DFT results

Crystal; Space group; System; Theory; Remark; Result
SnCa2SrS4; #10; -; r2SCAN+rVV10; -; "effective electron mass in the b direction 0.36 mₑ; me* at 2° from [101] 0.39 mₑ; me* at 2° from [10−1] 1.1 mₑ"
Ga5O3(BO3)3; R-3c; temperature: 300; Boltzmann equation in PET-MAD, on a structure that the potential relaxed and DFT didn't; -; "MLIP-BTE ⟨κ_lat⟩ at 300 K 4.93 W/m·K; BTE-calculated κ_latt in the direction of easiest heat flow at 300 K (ML interatomic potential) 5.30 W/m·K; smallest principal value of the MLIP-based BTE lattice thermal conductivity tensor at 300 K 4.19 W/m·K; highest-to-lowest directional ratio of lattice thermal conductivity κl at 300 K obtained by solving the BTE with a machine learning potential (MLP) 1.27; Tr(κL)/3 of the isotope-pure crystal at 300 K from the phonon Boltzmann equation with an ML interatomic potential 4.96 W/m·K; MLIP-BTE average phonon linewidth normalized by frequency at 300 K 2.16 %"
BiSn4Ba; #71; -; r2SCAN; -; "Fermi-level DOS projected onto Ba 5d orbitals (per eV per Ba atom) 0.39; Fermi-level DOS projected onto Sn 5s orbitals (per eV per Sn atom) 0.073; Fermi-level DOS projected onto Sn 5p orbitals (per eV per Sn atom) 0.44; Fermi-level DOS projected onto Bi 6s orbitals (per eV per Bi atom) 0.040; Fermi-level DOS projected onto Bi 6p orbitals (per eV per Bi atom) 0.57"
BaSrBiInO6; P42/nnm; -; r2SCAN; -; "slope of Eg versus pressure 49.5 meV/GPa; theoretical volumetric deformation potential of the energy gap -6.55 eV; theoretical slope of the minimum direct gap vs. ln(V/V0) -6.55 eV; bulk modulus (K) 132 GPa"
YScN2; P4/mmm; -; HSE06+SOC; -; "ratio of a-axis electrical conductivity to relaxation time at 600 K without doping 0.00069 ×10¹⁸ per Ω m s; ratio of a-axis electrical conductivity to relaxation time at 900 K without doping 0.030 ×10¹⁸ per Ω m s; c-axis electrical conductivity per relaxation time σ/τ of the undoped material at 600 K 0.00072 ×10¹⁸ per Ω m s; c-axis electrical conductivity per relaxation time σ/τ of the undoped material at 900 K 0.032 ×10¹⁸ per Ω m s"
RbTlCuI3; Cmcm; -; r2SCAN+rVV10; -; "ΔE_hull 51 meV per atom; E_coh 2.78 eV atom⁻¹; D_calc 5.32 g/cm³; formation enthalpy with spin-orbit coupling -0.795 eV atom⁻¹"
SnY5Te5; #12; -; r2SCAN+rVV10; -; total DOS at the Fermi energy calculated with SOC 0.22 per eV per atom
Mo2WTaP4; #25; -; r2SCAN; -; DOS near EF (about ±0.2 eV) 0.423 states/eV per atom
MgRh2Bi; I4/mmm; -; r2SCAN; -; bandgap calculated with spin–orbit coupling (SOC) 0.00 eV
Sr3GeO5; #130; -; r2SCAN+U, at the ground state's structure; -; estimated energy of the trivalent cerium 5d state below the bottom of the conduction band 0.16 eV
In2Cu2PdIrTi2; #115; -; r2SCAN; -; "R at λ = 450 nm 43 %; R at λ = 550 nm 47 %; R at λ = 633 nm 52 %; R at λ = 650 nm 53 %"
Ga2Pd2TiMg; #164; -; r2SCAN; -; bulk modulus K 105 GPa
NpRbCsF6; #163; -; HSE06; -; theoretical minimum direct energy gap 4.19 eV
ZnHgSrF6; #163; -; r2SCAN; -; r2SCAN Eg w/o SOC 3.41 eV
SnNb4C2Sb; #187; -; r2SCAN; -; "CIELAB lightness L* 77; CIELAB a* 0.00; b* (CIELAB color) 3; C* 4"
Na3AsS3; #198; interstitial As, in the growth that favours it most; r2SCAN with HSE06 band edges; -; "defect formation energy at the valence band maximum (q = +2) 0.36 eV; defect formation energy at the valence band maximum (q = +1) -0.02 eV; defect formation energy at the valence band maximum (q = 0) 1.59 eV; defect formation energy at the valence band maximum (q = -1) 3.95 eV"
C6H6OS4; Cc; -; r2SCAN+rVV10; -; "elastic constant C11 23.2 GPa; elastic constant C12 8.0 GPa; elastic constant C13 7.7 GPa; elastic constant C22 14.8 GPa; elastic constant C23 8.4 GPa; elastic constant C33 22.8 GPa"
Zn2Cs2SbP; #51; -; PET-OMAD-S (machine-learned potential); -; relative energy vs. the P-6m2 ordering with 0% heteroatomic pairs -35.54 meV per atom
rock-salt YP; #225; P(2p3/2) photoemission peak; HSE06; The crystal has few states at the Fermi level, so the lifted electron may raise that level in the supercell, and the energy with it. In r2SCAN such crystals' lines lay up to 0.8 eV above those with the electron taken out; XPS binding energy referenced to EF 127.58 eV
Li6PoO6; #166; -; r2SCAN; -; "n(Po 6p) per atom summed over filled states 1.3; occupied Po 6p band center relative to the valence band maximum -4.19 eV; n(O 2p) per atom summed over filled states 5.2; occupied O 2p band center relative to the valence band maximum -1.54 eV"
SiOF2; #57; -; r2SCAN+rVV10 shifted to the HSE06 gap; -; "refractive index extrapolated to infinite wavelength 1.40; ε∞ 1.97; refractive index at a wavelength of 589 nm 1.41; birefringence in the long-wavelength limit 0.022; birefringence (λ = 589 nm) 0.023; Abbe no. 110"
GaGe2Bi; I-42d; -; r2SCAN+rVV10; -; bulk modulus K 55 GPa
BaSbF6; #12; -; r2SCAN; -; "ΔE_hull 193 meV per atom; E_coh 4.24 eV atom⁻¹; D_calc 3.15 g/cm³; formation enthalpy with spin-orbit coupling -2.997 eV atom⁻¹"
amorphous Si92Y8 oxide; -; -; r2SCAN+rVV10; a learned potential made the glass; "material density 2.460 g/cm³; E-modulus 67.907 GPa; mean coordination of the cations 4.149; average distance between bonded atoms 1.695 Å; energy of formation ΔEf -3.019 eV atom⁻¹"